DFT results

| Compound | Symmetry | Case | Method | Remark | Result | experiment |
|---|---|---|---|---|---|---|
| Zr2GaAl5 | Pbam | - | DFT (r2SCAN) | - | width of hyperbolic range 0.00 eV; mean interband ε2 from 800 to 2500 nm 26 | - |
| CsSrAsO3 | P3 | - | DFT (r2SCAN) | - | formation energy -2.20 eV per atom | - |
| film of ZrC(100) on ZrSiSe(001) | - | - | r2SCAN+rVV10 | - | work of separation 0.63 J/m²; shortest distance across 3.11 Å; contact potential -1.06 eV | - |
| La2CrN3 | Immm | - | r2SCAN + SOC | - | orbital moments (spins along [1 0 −0.01], Cr) -0.014 μB; orbital moments (spins along [0.11 0 1], Cr) -0.019 μB | - |
| Sr2Ir3PdGe4 | P-4m2 | - | DFT (r2SCAN) | - | mean Bader charge (Sr) 1.41 e; mean Bader charge (Ir) -1.12 e; mean Bader charge (Pd) -0.46 e; mean Bader charge (Ge) 0.25 e | - |
| HfPtZn2 | Cmcm | - | DFT (r2SCAN) | - | elastic constant (C44) 81.4 GPa; elastic constant (C55) 86.3 GPa; elastic constant (C66) 37.6 GPa | - |
| C4H16In2N2S7Sb2 | C2/c | 121Sb Mössbauer spectrum | r2SCAN+rVV10 | - | isomer shift against InSb (Sb) -3.78 mm/s; quadrupole coupling (Sb) 11.43 mm/s; field gradient Vzz (Sb) -26.1 ×10²¹ V/m²; field gradient's asymmetry (Sb) 0.04 | - |
| BaMgCrF7 | P21/c | - | r2SCAN+U | - | mean Bader charge (Ba) 1.77 e; mean Bader charge (Mg) 1.79 e; mean Bader charge (Cr) 2.06 e; mean Bader charge (F) -0.80 e | - |
| TiTa6W5 | Amm2 | - | DFT (r2SCAN) | - | computed band gap 0.00 eV | - |
| C15H11ClO | P-1 | - | r2SCAN+rVV10 shifted to the HSE06 gap | - | refractive index at 589 nm (nearly perpendicular to the ac plane) 1.61; refractive index at 589 nm (at 21° from a) 1.95; refractive index at 589 nm (at 22° from c) 2.41 | - |
| Pm-3m TiIr3(100) on Pm-3m SrZrO3(100) | - | - | r2SCAN+rVV10 | - | shortest distance across 2.06 Å; interface dipole 2.95 eV | - |
| LaPd4Sn2(101) slab | I4/mcm | 8.8 Å film | DFT (PBEsol) | - | density of states within about 0.2 eV of the Fermi level 0.557 states/eV per atom | - |
| IrNb3Te6 | P6322 | - | DFT (r2SCAN) | - | states at the Fermi level 0.50 per eV per atom | - |
| B1 NaF | - | - | DFT (PBEsol) | - | lattice constant a 4.628 Å; density 2.813 g/cm³; mean distance to the nearest neighbour 2.314 Å; shortest distance from F to its first shell of neighbours 2.314 Å; longest distance from F to its first shell of neighbours 2.314 Å | a = 4.624 Å (rock salt), density 2.79 g/cm³ (293 K) |
| TlRe3Br10 | C2/m | - | r2SCAN+rVV10 | - | volume 28.3 Å³ per atom | - |
| La2Ag2Ti3O10 | I4/mmm | hole transport | r2SCAN + SOC | - | highest power factor over relaxation time (300 K) 33 ×10¹⁰ W/(m K² s); highest power factor over relaxation time (600 K) 47 ×10¹⁰ W/(m K² s); highest power factor over relaxation time (900 K) 52 ×10¹⁰ W/(m K² s) | - |
| alpha-Si3N4 | - | Mg_Si center, site 6c at 0.09 0.83 0.29 | hybrid DFT (HSE06) | further charges may be stable | emission width at 300 K (electron capture at charge -1) 0.69 eV | - |
| Sc2Ru5GeSi2 | P4/mbm | - | DFT (r2SCAN) | - | permittivity at 633 nm (ε1) 12; permittivity at 633 nm (ε2) 15 | - |
| Na4EuGe2Te6 | C2 | - | r2SCAN+rVV10 | - | electrons per atom (filled shells, Eu 5d) 1.4; electrons per atom (filled shells, Eu 4f) 6.9; band centre from the valence band top (filled shells, Eu 4f) -0.04 eV; electrons per atom (filled shells, Ge 4s) 1.4; band centre from the valence band top (filled shells, Ge 4s) -10.04 eV; electrons per atom (filled shells, Ge 4p) 2.5 | - |
| MgInSi | Cmcm | - | DFT (r2SCAN) | - | volume 22.1 Å³ per atom | - |
| Mg3ZnO4 | Cmmm | (010) surface, ending in MgZnO2 over Mg2O2, from the bulk band edges | DFT (r2SCAN) | - | surface ionization energy 5.49 eV | - |
| Sr2Au3GaGe4 | P-4m2 | - | DFT (r2SCAN) | - | density 8.73 g/cm³ | - |
| SrPt2Al3 | C2/m | - | DFT (r2SCAN) | - | elastic constant (C46) -1.3 GPa | - |
| MgRuIn | Amm2 | - | PET-MAD-S 1.6 (machine-learned potential) | - | volume 17.1 Å³ per atom | - |